Simulation summary

Formula, Symmetry, Functional, Result
AlScN2, "P-4m2, tetragonal", WC, unit cell volume 49.17 Å³; number of formula units Z 1
AlRhFe2, "P4/mmm, tetragonal", PBEsol, volume of the unit cell 48.93 Å³; number of atoms in the cell 4
AgSr2, "I4/mmm, tetragonal", PBEsol, cell volume (Z = 2) 214.2 Å³; volume per atom 35.71 Å³
ordered MgS0.5Se0.5, "Pmn21, orthorhombic", PET-MAD-S 1.6 (machine-learned potential), unit-cell volume 195.7 Å³; number of atoms in the cell 8
Ga8Pt2Co3, "Cmmm, orthorhombic", r2SCAN, unit cell volume 387.1 Å³; number of formula units Z 2
Ca4In2N, I41/amd, r2SCAN, unit-cell volume (Z = 4) 695.8 Å³; volume per atom 24.85 Å³
Sn3Si, P-4m2, GFN1-xTB (tight binding), unit cell volume 122.6 Å³; number of atoms in the cell 4
Li4Mg2SiTe2, P-3m1, r2SCAN, unit-cell volume 200.6 Å³; number of atoms in the cell 9; volume per atom 22.29 Å³